Simulation summary

| compound | space group | case | method | remark | result |
|---|---|---|---|---|---|
| tetragonal Ba2MgGe2 | P4/mbm | - | r²SCANh | - | formation enthalpy -0.48 eV per atom |
| tetragonal HfZrAu4 | P4/mmm | - | DFT (r2SCAN) | - | absolute local spin moment on Zr including SOC 0.23 μ_B; total spin magnetization with SOC 0.41 μB per formula unit |
| rhombohedral Hf2Ru3Sb2 | R3m | (01-15) surface, Ru-terminated, with Hf and Ru beneath, from the bulk band edges | DFT (r2SCAN) | - | CBM depth below vacuum 3.17 eV |
| monoclinic CaGaSbO5 | C2/c | - | DFT (r2SCAN) | - | Vzz at the Ca nucleus 6.03 ×10²¹ V/m²; Ca-site field-gradient asymmetry parameter 0.19; Ca NQCC (absolute value) 5.95 MHz; highest nuclear quadrupole resonance frequency of calcium 1.27 MHz; Vzz at the Ga nucleus 3.10 ×10²¹ V/m²; Ga-site field-gradient asymmetry parameter 0.68 |
| monoclinic RbBeScO3 | P2_1/m | - | hybrid DFT (HSE06) | - | calculated minimum direct energy gap 5.88 eV; calculated energy gap including spin-orbit interaction 5.79 eV |
| SrTiO3 | R-3 | - | r²SCAN shifted to the HSE06 gap | - | absorption threshold for vertical transitions at α = 1 μm⁻¹ 5.42 eV; calculated absorption onset relative to the band gap 0.02 eV; absorption threshold for vertical transitions at α = 10 μm⁻¹ 5.61 eV; α at 589 nm (direct transitions only) 0.00 per μm; photovoltaic efficiency limit of a 0.5 μm film from direct optical transitions 0.0 % |
| MoIr3 | P63/mmc | Sb substituting for Mo, 1 in 6 | DFT (LDA) | doubtful: it includes the strain energy of another functional's geometry | substitution energy 1.95 eV |
| tetragonal Hf3Ni4Bi2Sb2 | I-42m | - | DFT (r2SCAN) | - | me* (DOS) 0.46 m_e; effective density of states in the conduction band at 300 K 8e+18 cm^-3; energy offset of the second conduction band from the first 0.09 eV; hole effective mass mp* 0.57 m_e; valence-band density-of-states effective mass 1.7 m_e; Nv at 300 K 5.4e+19 cm^-3 |